DFT results

Compound, Space group, Functional, Result
monoclinic AgF₃, "C2/c, #15", DFT-r2SCAN, V/N 14 Å3/atom
LaCuIn2, I4/mmm, DFT-r2SCAN, shear elastic modulus 32.1 GPa; E 81.9 GPa; Poisson ratio (ν) 0.28; mass density 7.54 g/cm3; bulk modulus −V(∂P/∂V) 60.5 GPa; elastic anisotropy index Aᵁ 0.08
Zn2CoCl6, C2/c, r2SCAN+U+rVV10, mean Zn Bader volume 12.3 Å^3; mean Co Bader volume 12.7 Å^3; mean Cl Bader volume 30.6 Å^3
Mg12ZnIn3, P4/mmm, DFT-r2SCAN, real part of the relative permittivity at 633 nm -28; imaginary part of the dielectric constant at a wavelength of 633 nm 13